First-principles data

r²SCAN run on BaCu3In2 (Cmcm) finished: principal component of the electric field gradient at the barium site = 2.80 ×10²¹ V/m², (V_xx − V_yy)/V_zz at the Ba site = 0.66, magnitude of C_Q(Ba) = 16.0 MHz, highest nuclear quadrupole resonance frequency of barium = 8.54 MHz, principal component of the electric field gradient at the indium site = 3.77 ×10²¹ V/m², (V_xx − V_yy)/V_zz at the In site = 0.33